Calculated properties

With MACE-MPA-0 (machine-learned potential), we obtain for BaSr2ZrAl2O9 (space group P-3m1) a Debye temperature ΘD from the average sound velocity of 509.7 K. Calculations on CsNa2Au3Br6 (space group C2/m) with PBEsol yield a Debye temperature ΘD from the average sound velocity of 62.22 K. Calculations on W10AgAu (space group C2/m, #12) with PBEsol yield a Debye temperature ΘD from the average sound velocity of 259.6 K. With PBEsol, we obtain for NbFe2Al (space group P4/mmm, #123) a Debye temperature ΘD from the average sound velocity of 538.6 K. Calculations on BeMgSnSiP4 (space group I-4, #82) with PBEsol yield a Debye temperature ΘD from the average sound velocity of 428.3 K. Calculations on MgAl2SeS3 (space group Cm, #8) with r2SCAN yield a Debye temperature ΘD from the average sound velocity of 346.3 K. With PBEsol, we obtain for Cu2CdSnS2Te2 (space group C2, #5) a Debye temperature ΘD from the average sound velocity of 225.0 K. Calculations on ZrTiNi2Si2 (space group R3m, #160) with r2SCAN yield a Debye temperature ΘD from the average sound velocity of 546.4 K. With r2SCAN, we obtain for BaSi4O9 (space group C2, #5) a Debye temperature ΘD from the average sound velocity of 504.7 K. Calculations on Cd3Zn3S2Se4 (space group P3m1) with PBEsol yield a Debye temperature ΘD from the average sound velocity of 228.8 K. Calculations on KHF2 (potassium bifluoride) (space group C2/m, #12) (using the TlHF2 cell parameters) with N12 yield a Debye temperature ΘD from the average sound velocity of 245.9 K. Calculations on Hf2NbBi (space group P4/mmm, #123) with AM05 yield a Debye temperature ΘD from the average sound velocity of 263.1 K. With PBEsol, we obtain for Zn3SeTe2 (space group P3m1) a Debye temperature ΘD from the average sound velocity of 237.0 K. Calculations on Ti2Co2Cu (space group Immm, #71) with PBEsol yield a Debye temperature ΘD from the average sound velocity of 354.6 K. Calculations on Ti2VSi6 (space group C222, #21) with PBEsol yield a Debye temperature ΘD from the average sound velocity of 781.8 K. With PET-OMAD-S (machine-learned potential), we obtain for Cu3Au3Ga2 (space group Fmmm, #69) a Debye temperature ΘD from the average sound velocity of 188.9 K. Calculations on Cs2NaLiSe2 (space group P-4m2) with PBEsol yield a Debye temperature ΘD from the average sound velocity of 168.9 K. With PBEsol, we obtain for Li2CdBr4 (space group P-42m, #111) a Debye temperature ΘD from the average sound velocity of 132.1 K. With PBEsol, we obtain for IrCoCu2Al4 (space group Cmm2, #35) a Debye temperature ΘD from the average sound velocity of 492.9 K. Calculations on NaCu2Ag3Cl6 (space group C2) with PET-OMat-S (machine-learned potential) yield a Debye temperature ΘD from the average sound velocity of 129.1 K. Calculations on K2ScH5 (space group P4/mmm, #123) with PBEsol yield a Debye temperature ΘD from the average sound velocity of 314.6 K. With SevenNet-0 (machine-learned potential), we obtain for Fe2NiTe3 (space group R-3c, #167) a Debye temperature ΘD from the average sound velocity of 207.6 K. Calculations on AlSc2Zr (space group P4/mmm) with PBEsol yield a Debye temperature ΘD from the average sound velocity of 399.1 K. With r2SCAN, we obtain for marcasite-type osmium diantimonide a Debye temperature ΘD from the average sound velocity of 353.2 K.